First-principles data

Within DFT (r2SCAN), Mn2RuRh (P4/mmm) is found to have a N_3d(EF) of Mn in states/(eV·Mn atom) of 0.28, a N_4d(EF) of Ru in states/(eV·Ru atom) of 0.85 and a N_4d(EF) of Rh in states/(eV·Rh atom) of 0.58. K₂GeAs₂ (#72) was studied in r2SCAN+rVV10, where its Pugh's ratio B/G equals 2.30, its vl equals 3.41 km/s, its vt equals 1.79 km/s, its mean sound speed equals 2.00 km/s, its Debye temperature θD equals 191 K and its lower limit of lattice thermal conductivity equals 0.40 W/m-K. Within hybrid DFT (HSE06), LaPbSbO6 (P312) is found to have a calculated energy gap of 3.71 eV. TiNb₃O₆(101̄1) on an AlSb(110) substrate was studied in r2SCAN+rVV10 with HSE06 band edges, where its valence band offset of TiNb₃O₆ with respect to AlSb equals -0.58 eV and its conduction band offset of TiNb₃O₆ with respect to AlSb equals -0.79 eV.